Computed values

B6 Co21 Re2 (space group Fm-3m) by PBEsol, quasi-harmonic to first order, at constant pressure, with the electrons' part, if any -> molar heat capacity Cp at 300 K using the PBEsol functional 626 J/(mol K)
Mo2 O8 Pb1 Sr1 (space group I-4) by DFT-PBEsol -> orientationally averaged electronic relative permittivity εr,∞ 4.589, mean linear thermal expansivity at 300 K 13.91 ×10⁻⁶ K⁻¹, Grüneisen parameter at 300 K 1.372, molar heat capacity at constant pressure and 300 K 237.2 J/(mol K), entropy at 298.15 K 295.4 J/(mol K), n_avg (long-wavelength limit, mean over directions) 2.142